Crystal & Symmetry & Functional & Remark & Result \\
\hline
TlCo2Lu & Pmma & r2SCAN & - & conventional cell volume (8 atoms) 142.6 Å³ \\
K2Si4O9 & P-1 & r2SCAN & - & unit-cell volume 474.0 Å³; number of formula units Z 2 \\
Sn2CuAgNi4 & R3m & PBEsol & - & unit cell volume (hexagonal axes, Z = 3) 326.9 Å³ \\
Rh2Sr & Fd-3m & r2SCAN & - & unit cell volume 455.5 Å³; number of formula units Z 8 \\
chalcopyrite ZnGeP2 & I-42d & MACE-MPA-0 (machine-learned potential) & - & cell volume V 329.2 Å³; number of atoms in the cell 16 \\
Zn2CaK2Te4 & C2/m & PBEsol & - & unit-cell volume 567.8 Å³; number of formula units Z 2; volume per atom 31.54 Å³ \\
AlPtCo2 & I4/mmm & PBEsol & - & unit cell volume (8 atoms) 98.18 Å³; volume per atom 12.27 Å³ \\
CsDyZnTe3 & Cmcm & r²SCAN+rVV10 & - & unit-cell volume (24 atoms) 850.1 Å³ \\
WC-type VN & P-6m2 & HSEsol & - & unit cell volume (Z = 1) 16.24 Å³; volume per atom 8.121 Å³ \\
Nb3Co2Ge4 & C2/m & HSE06 & doubtful & conventional cell volume 270.2 Å³; number of atoms in the cell 18 \\
InSc3LaN5 & P3 & r2SCAN & - & unit-cell volume (Z = 8) 1082 Å³ \\